r2SCAN+rVV10 shifted to the HSE06 gap gives C20H14F4O4 [P-1] a static refractive index n(0) of 1.77, a high-frequency relative permittivity of 3.14, a refractive index at a wavelength of 589 nm of 1.84, a birefringence Δn at long wavelengths of 0.514, a Δn(589 nm) of 0.630 and an Abbe number V_d of 13.